DFT results

Calculations on the (101) surface of La₂OSn₂Y₂ (space group #139) (terminated by YO over La) with r2SCAN meta-GGA yield a work function of 2.39 eV.